DFT results

r2SCAN, against HSE06's band edges run on Sn3GeO8 in Immm, I_{i} finished: distance of the deepest charge transition level from the closer band edge = 0.91 eV
r2SCAN, against HSE06's band edges run on SnMg2SiP4 in I-4, Li_{Mg} finished: distance of the deepest charge transition level from the closer band edge = 0.45 eV, acceptor transition level of the dopant relative to the valence-band maximum = 0.45 eV